crystal & method & unit-cell volume [Å³] & number of formula units Z \\
\hline
MnP-type NiSi & DFT-PBEsol & 94.53 & 4 \\